DFT results

Calculations on Tb₆MgO₆Cl₈ [P-4m2, tetragonal] with r2SCAN+rVV10 yield a unit cell volume (Z = 1) of 380.3 Å³.